Computed values

compound, symmetry, theory, result
CoNi2Pt, I4/mmm, DFT-r2SCAN, mean Bader charge (Co) 0.42 e; mean Bader charge (Ni) 0.17 e; mean Bader charge (Pt) -0.76 e
YRh3In2, P-3m1, DFT-r2SCAN, mean Bader charge (Y) 1.65 e; mean Bader charge (Rh) -0.88 e; mean Bader charge (In) 0.50 e
AcTeF, P-6m2, r2SCAN+rVV10, mean Bader charge (Ac) 2.13 e; mean Bader charge (Te) -1.26 e; mean Bader charge (F) -0.87 e
ZrMnSi, P-62m, DFT-r2SCAN, mean Bader charge (Zr) 1.43 e; mean Bader charge (Mn) 0.11 e; mean Bader charge (Si) -1.54 e
Pt2ZnIn2, Immm, DFT-r2SCAN, mean Bader charge (Pt) -1.04 e; mean Bader charge (Zn) 0.50 e; mean Bader charge (In) 0.79 e
LaCoH4, Cmcm, DFT-r2SCAN, mean Bader charge (La) 1.80 e; mean Bader charge (Co) 0.33 e; mean Bader charge (H) -0.53 e
CaAg3Zn, I4mm, DFT-r2SCAN, mean Bader charge (Ca) 1.44 e; mean Bader charge (Ag) -0.43 e; mean Bader charge (Zn) -0.14 e
Lu2NBr3, C2/m, r2SCAN+rVV10, mean Bader charge (Lu) 1.99 e; mean Bader charge (N) -1.85 e; mean Bader charge (Br) -0.71 e
YIrGe, P-62m, DFT-r2SCAN, mean Bader charge (Y) 1.71 e; mean Bader charge (Ir) -1.10 e; mean Bader charge (Ge) -0.60 e
Mg16Al12Si, Cm, DFT-r2SCAN, mean Bader charge (Mg) 1.39 e; mean Bader charge (Al) -1.65 e; mean Bader charge (Si) -2.48 e
Tb2Se3, Pnma, DFT-r2SCAN, mean Bader charge (Tb) 1.87 e; mean Bader charge (Se) -1.25 e
CaZn2Al4, Cmmm, DFT-r2SCAN, mean Bader charge (Ca) 1.38 e; mean Bader charge (Zn) -1.23 e; mean Bader charge (Al) 0.27 e